Computed values

Compound  Space group  Method  Remark  Result
In₂CS  #115  PBE0+SOC  -  conventional cell volume (Z = 1) 82.26 Å³
Cu₂InGaSe₄  #82  r2SCAN  -  cell volume 370.7 Å³; number of atoms in the cell 16; volume per atom 23.17 Å³
ScZrFeGe₂  #12  MACE-MPA-0 (machine-learned potential)  -  cell volume 342.3 Å³; number of formula units Z 4; volume per atom 17.11 Å³
Ba₃GeO  #221  PBEsol  -  unit cell volume 149.1 Å³; number of formula units Z 1
YNbO4  I-4m2  PBEsol  -  unit cell volume 174.4 Å³; number of atoms in the cell 12; volume per atom 14.53 Å³
GdScO3  Pnma  SevenNet-l3i5 (machine-learned potential)  -  conventional cell volume (Z = 4) 256.0 Å³
Mo3ReS8  P-6m2  optB88-vdW  -  unit cell volume (12 atoms) 221.4 Å³
HgCd₃S₃Se  #160  PET-OMAD-S (machine-learned potential)  -  volume of the unit cell (hexagonal axes) 616.7 Å³; number of formula units Z 3; volume per atom 25.70 Å³
pyr-iron trifluoride  -  r2SCAN+U  -  unit cell volume 1113 Å³; number of formula units Z 16
MgV₂O₆ (magnesium metavanadate)  #139  r2SCAN  -  cell volume (Z = 4) 991.1 Å³
Na₂AlScTeSe₃  #12  PBEsol  -  unit cell volume 746.9 Å³; number of atoms in the cell 32
Zn₂SSe  #156  LDA  -  unit-cell volume 80.94 Å³; number of formula units Z 1
ZnCd₃Se₄  #215  PBE  -  unit cell volume 223.5 Å³; number of formula units Z 1; volume per atom 27.94 Å³
PbSn₂TeSe₂  #62  r2SCAN+rVV10  -  cell volume (Z = 4) 706.8 Å³
Y₂O₃ (yttrium(III) oxide)  #60  r2SCAN  -  cell volume (Z = 4) 281.9 Å³
SrMg₂As₂  #139  PBEsol  -  unit cell volume 237.6 Å³; number of formula units Z 2; volume per atom 23.76 Å³
Cs₃RbRhO₄  #8  PET-OMat-S (machine-learned potential)  -  conventional cell volume (Z = 2) 447.9 Å³; volume per atom 24.89 Å³
Hg₂GeI₆  #164  r2SCAN+D4  -  unit cell volume (Z = 1) 332.2 Å³
cubic zirconium oxide  #225  r2SCAN+D3  -  unit-cell volume (Z = 4) 130.9 Å³
Ga₂NP  #115  MACE-MPA-0 (machine-learned potential)  -  unit cell volume (4 atoms) 64.38 Å³
YH2F  P4/mmm  PBE  -  cell volume V (4 atoms) 79.11 Å³; volume per atom 19.78 Å³
YSc3  Pmmn  r2SCAN  -  unit cell volume 216.5 Å³; number of formula units Z 2
HgMg₃S₃Te  #156  PET-MAD-S 1.6+D3(BJ) (machine-learned potential)  -  cell volume V 204.8 Å³; number of formula units Z 1
In₅AlAs₆  #156  PET-MAD-S 1.6+D3(BJ) (machine-learned potential)  -  unit cell volume 324.4 Å³; number of atoms in the cell 12
Gd₂CdS₄  #122  PBE  -  unit cell volume 713.7 Å³; number of formula units Z 4; volume per atom 25.49 Å³
cubic perovskite lead titanium oxide  -  PBEsol  -  volume of the unit cell (5 atoms) 60.24 Å³
Zn₂Ni₂O₅  #2  r2SCAN+U  -  conventional cell volume (Z = 2) 180.0 Å³
Mn2Mo3O8  P63mc  PBE0  -  volume of the conventional unit cell 296.7 Å³; number of atoms in the cell 26
IrSiGe  #31  PBEsol  -  volume of the unit cell 96.89 Å³; number of atoms in the cell 6
Co3Cu3Sn2  Pmm2  PBE  doubtful  unit-cell volume (8 atoms) 111.0 Å³; volume per atom 13.88 Å³
AlB2-type tantalum diboride  -  BEEF-vdW  -  volume of the conventional unit cell (3 atoms) 27.66 Å³
CdAlSbSe  #160  r2SCAN  -  unit cell volume (hexagonal axes) 348.6 Å³; number of atoms in the cell 12